DFT results

rhombohedral CdAlSbTe in R3m was studied in perturbation theory (r2SCAN), where its ε∞ used in AMSET equals 9.0.

monoclinic CuAgP4 in P21 (temperature: 600, bands: hse06, carriers: holes, doping: 19) was studied in perturbation theory (r2SCAN), where its ε∞ used in AMSET equals 13.7.

Within perturbation theory (r2SCAN), hexagonal PbTe (lead monotelluride) in P63/mmc (temperature: 300, bands: hse06, carriers: holes, doping: 19) is found to have an ε∞ used in AMSET of 20.1.

tetragonal WOBr4 (tungsten tetrabromide oxide) in I4 (temperature: 600, bands: hse06, carriers: holes, doping: 19) was studied in perturbation theory (r2SCAN), where its ε∞ used in AMSET equals 5.1.

trigonal Hg2W3MoSe8 in P-3m1 (temperature: 600, bands: hse06, carriers: electrons, doping: 19) was studied in perturbation theory (r2SCAN), where its ε∞ used in AMSET equals 13.6.

Within perturbation theory (r2SCAN), B1 calcium monotelluride is found to have an ε∞ used in AMSET of 5.9.

monoclinic KNaAl2Sb8 in Pm was studied in perturbation theory (r2SCAN), where its ε∞ used in AMSET equals 15.6.